Calculated properties

r²SCAN+rVV10 gives MoTeS (R3m) a distance to the next valence band of 1.42 eV.